DFT results

formula & symmetry & case & lab value & functional & result \\
\hline
CdHg3Se4 & P-43m, #215 & - & - & Stillinger-Weber (force field) & volume 28.0 Å³ per atom \\
MgHgZnTe3 & C2221, #20 & - & - & GLLB-SC & hole mass (harmonic mean over directions) 0.389 m_e \\
HfZrGeSiO8 & I-4, #82 & -1.6% uniaxial strain along [001] & - & PET-MAD-S 1.6 (machine-learned potential) & energy relative to the unstrained cell 2.218 meV/atom; uniaxial stress, positive in tension -4.532 GPa \\
La2Os2Be2I & I4/mmm & - & - & r²SCAN+rVV10 & density 8.42 g/cm³; cohesive energy 5.56 eV/atom; states at Fermi level 0.34 per eV per atom \\
lithium fluoride & - & at 3 GPa & LiF (Fm-3m) at ambient pressure: a = 4 Å, density 2.6 g/cm³ (single crystal, 293 K) & PBEsol & lattice constant a 3.948 Å; density 2.799 g/cm³; mean distance to the nearest neighbour 1.974 Å; shortest distance from Li to its first shell of neighbours 1.974 Å; longest distance from Li to its first shell of neighbours 1.974 Å; change in volume -3.700 % \\
LiTaN2 & R-3m & - & - & optB86b-vdW & density 8.64 g/cm³; energy above competing phases 39 meV/atom \\
titanium(II) fluoride & Fm-3m, #225 & - & - & PBEsol & lowest optical phonon at the zone centre (negative if imaginary) 310.6 cm⁻¹ \\
NiRhO3 & R-3, #148 & - & - & r²SCAN+U & largest atomic moment 1.55 μB; magnetisation 0.23 T; size of the spin polarisation at Fermi level 100 %; lead of parallel spins over the best other order 76 meV per magnetic atom \\